Simulation summary

[r²SCAN] Ga6IrSc2 (space group Cmmm): absorption cross section per unit volume of a small sphere in water from 400 to 700 nm = 14 μm²/μm³, absorption cross section per unit volume of a small sphere in water from 700 to 1350 nm = 4.6 μm²/μm³
[r²SCAN] MoB-type WB (001), outermost layer B, subsurface W: E_vac − EF = 4.56 eV
[r²SCAN] CrGdOSe2 (space group C2/m): 2p-projected electron count per O site in the occupied bands = 4.9, mean energy of the filled oxygen 2p states measured from the Fermi level = -4.86 eV, 4p-projected electron count per Se site in the occupied bands = 4.6, mean energy of the filled selenium 4p states measured from the Fermi level = -3.53 eV
[SevenNet-0+D3(BJ) (machine-learned potential)] TaSr3N3 (space group Cmcm): lowest optical phonon frequency at Γ (imaginary shown as negative) = 24.89 1/cm
[r²SCAN] Cr8MgCu3Se16 (space group R3m): Cu-3d N(EF) per eV per Cu atom = 0.44, Cr-3d N(EF) per eV per Cr atom = 0.22, Se-4p N(EF) per eV per Se atom = 0.41
[r²SCAN] Ag2Bi2O2SeS (space group P4mm) (remark: signs depend on the cell's orientation): d33 (SHG) = -10.4 pm/V, d31 (SHG) = 6.88 pm/V
[r²SCAN+rVV10] Ge2Sb2Te5(0001) on rhombohedral Ga2O3(0001): ideal work of separation = 0.42 J/m², closest atomic contact across the interface = 2.90 Å, interfacial dipole shift = -0.98 eV
[r²SCAN] Al2AgSc6 (space group P42/mnm): ΔHf = -0.24 eV/atom
[r²SCAN] TiAcAsO2 (space group Cmcm): volume = 16.9 Å^3/atom
[r²SCAN] SnNb2 (space group I4/mmm): electrical resistivity at 300 K = 23.0 μΩ·cm
[r²SCAN+rVV10] Ta7BiP (space group C2/m): ΔHf = -0.26 eV/atom
[r²SCAN] In4As3PS4 (space group Cm): volume = 21.8 Å^3/atom
[r²SCAN+rVV10] Nd5AgSe8 (space group I-4): theoretical density = 6.91 g cm⁻³, formation energy ΔEcp relative to the most competing phases = 20 meV atom⁻¹
[r²SCAN] RuBaAs (space group P4/nmm), under biaxial strain of -2% in the (001) plane: DOS within ~0.2 eV of EF = 0.624 states/eV per atom, E_strained − E_unstrained = 8.641 meV atom⁻¹, average in-plane stress (σxx + σyy)/2 (tensile > 0) = -2.375 GPa
[PBEsol] CaVO2 (space group C2/m): lattice parameter along the a axis = 5.416 Å, lattice parameter b = 3.228 Å, unit-cell edge length c = 5.398 Å, theoretical density = 4.615 g cm⁻³, avg. NN distance rNN = 2.180 Å, β (conventional cell) = 110.3 degrees
[r²SCAN] TiRhAuZn (space group P4mm): bulk modulus B = 160 GPa